Formula & Space group & Method & Result \\
\hline
Zn4SeS3 & P-43m & r2SCAN & effective e33 along the optimum direction 0.10 C m⁻²; maximum longitudinal piezoelectric strain coefficient 1.1 pC/N; maximum shear piezoelectric coefficient d 1.9 pC/N; magnitude of dh 0.0 pC/N; maximum longitudinal piezoelectric voltage coefficient 14.0 mV m/N; maximum thickness-mode electromechanical coupling coefficient k_t² 0.1 % \\
Ag2GeS3 & Cmc2_1 & r2SCAN & effective e33 along the optimum direction 0.22 C m⁻²; maximum longitudinal piezoelectric strain coefficient 6.1 pC/N; maximum shear piezoelectric coefficient d 14.1 pC/N; magnitude of dh 2.3 pC/N; maximum longitudinal piezoelectric voltage coefficient 65.3 mV m/N; maximum thickness-mode electromechanical coupling coefficient k_t² 0.7 % \\
BiFO3Te & Pca2_1 & r2SCAN & effective e33 along the optimum direction 0.70 C m⁻²; maximum longitudinal piezoelectric strain coefficient 12.1 pC/N; maximum shear piezoelectric coefficient d 21.0 pC/N; maximum longitudinal piezoelectric voltage coefficient 49.6 mV m/N; highest thickness-shear piezoelectric coupling K² 5.4 %; maximum effective transverse piezoelectric coefficient e31,f 1.73 C m⁻² \\
InS3Sc & Cmc2_1 & r2SCAN+rVV10 and r2SCAN & effective e33 along the optimum direction 0.29 C m⁻²; maximum longitudinal piezoelectric strain coefficient 6.0 pC/N; maximum shear piezoelectric coefficient d 14.1 pC/N; magnitude of dh 3.3 pC/N; maximum longitudinal piezoelectric voltage coefficient 70.0 mV m/N; maximum thickness-mode electromechanical coupling coefficient k_t² 0.7 % \\
Ag3P11 & Cm & r2SCAN & effective e33 along the optimum direction 0.20 C m⁻²; maximum longitudinal piezoelectric strain coefficient 2.5 pC/N; maximum shear piezoelectric coefficient d 3.5 pC/N; magnitude of dh 0.9 pC/N; maximum longitudinal piezoelectric voltage coefficient 25.5 mV m/N; maximum thickness-mode electromechanical coupling coefficient k_t² 0.4 % \\
GaO6SbTi & P4_2nm & r2SCAN & effective e33 along the optimum direction 0.30 C m⁻²; maximum longitudinal piezoelectric strain coefficient 1.0 pC/N; maximum shear piezoelectric coefficient d 1.9 pC/N; magnitude of dh 1.2 pC/N; maximum longitudinal piezoelectric voltage coefficient 4.9 mV m/N; maximum thickness-mode electromechanical coupling coefficient k_t² 0.1 % \\
zinc sulphide & P3m1 & r2SCAN & effective e33 along the optimum direction 0.16 C m⁻²; maximum longitudinal piezoelectric strain coefficient 1.6 pC/N; maximum shear piezoelectric coefficient d 2.8 pC/N; magnitude of dh 0.1 pC/N; maximum longitudinal piezoelectric voltage coefficient 21.0 mV m/N; maximum thickness-mode electromechanical coupling coefficient k_t² 0.2 % \\
CuTe2Y & P3m1 & r2SCAN+rVV10 and r2SCAN & effective e33 along the optimum direction 0.30 C m⁻²; maximum longitudinal piezoelectric strain coefficient 3.9 pC/N; maximum shear piezoelectric coefficient d 8.0 pC/N; magnitude of dh 2.8 pC/N; maximum longitudinal piezoelectric voltage coefficient 28.0 mV m/N; maximum thickness-mode electromechanical coupling coefficient k_t² 0.7 % \\
BaBeFO4P & Cc & r2SCAN & effective e33 along the optimum direction 0.62 C m⁻²; maximum longitudinal piezoelectric strain coefficient 4.2 pC/N; maximum shear piezoelectric coefficient d 5.5 pC/N; magnitude of dh 5.7 pC/N; maximum longitudinal piezoelectric voltage coefficient 51.3 mV m/N; maximum thickness-mode electromechanical coupling coefficient k_t² 3.6 % \\
Al2S5SeZn3 & R3 & r2SCAN & effective e33 along the optimum direction 0.15 C m⁻²; maximum longitudinal piezoelectric strain coefficient 2.2 pC/N; maximum shear piezoelectric coefficient d 4.9 pC/N; magnitude of dh 0.6 pC/N; maximum longitudinal piezoelectric voltage coefficient 30.5 mV m/N; maximum thickness-mode electromechanical coupling coefficient k_t² 0.3 % \\
K2TiSi3O9 & R3 & r2SCAN & effective e33 along the optimum direction 0.57 C m⁻²; maximum longitudinal piezoelectric strain coefficient 6.7 pC/N; maximum shear piezoelectric coefficient d 11.5 pC/N; maximum longitudinal piezoelectric voltage coefficient 69.5 mV m/N; maximum thickness-mode electromechanical coupling coefficient k_t² 3.2 %; highest thickness-shear piezoelectric coupling K² 4.6 % \\
CrO6SeSr & C2 & r2SCAN and HSE06 & effective e33 along the optimum direction 0.58 C m⁻²; maximum longitudinal piezoelectric strain coefficient 8.4 pC/N; maximum shear piezoelectric coefficient d 21.6 pC/N; magnitude of dh 1.8 pC/N; maximum longitudinal piezoelectric voltage coefficient 64.7 mV m/N; maximum thickness-mode electromechanical coupling coefficient k_t² 1.1 % \\
InIr2Nb2Sb & I-42d & r2SCAN & effective e33 along the optimum direction 1.14 C m⁻²; maximum longitudinal piezoelectric strain coefficient 7.3 pC/N; maximum shear piezoelectric coefficient d 12.9 pC/N; magnitude of dh 0.0 pC/N; maximum longitudinal piezoelectric voltage coefficient 25.6 mV m/N; maximum thickness-mode electromechanical coupling coefficient k_t² 1.6 % \\
Sr4GeTe5 & I4 & r2SCAN+rVV10 and r2SCAN & effective e33 along the optimum direction 0.57 C m⁻²; maximum longitudinal piezoelectric strain coefficient 20.9 pC/N; maximum shear piezoelectric coefficient d 52.8 pC/N; magnitude of dh 2.8 pC/N; maximum longitudinal piezoelectric voltage coefficient 77.1 mV m/N; maximum thickness-mode electromechanical coupling coefficient k_t² 2.3 % \\
GeInO6W & P4_2nm & r2SCAN+U and HSE06 & effective e33 along the optimum direction 0.42 C m⁻²; maximum longitudinal piezoelectric strain coefficient 1.7 pC/N; maximum shear piezoelectric coefficient d 4.4 pC/N; magnitude of dh 0.3 pC/N; maximum longitudinal piezoelectric voltage coefficient 9.5 mV m/N; maximum thickness-mode electromechanical coupling coefficient k_t² 0.3 % \\
As2TeSe2 & R3m & r2SCAN+rVV10 and r2SCAN & effective e33 along the optimum direction 9.46 C m⁻²; magnitude of dh 16.5 pC/N; maximum longitudinal piezoelectric voltage coefficient 102 mV m/N; maximum thickness-mode electromechanical coupling coefficient k_t² 9.5 %; maximum effective transverse piezoelectric coefficient e31,f 13.8 C m⁻² \\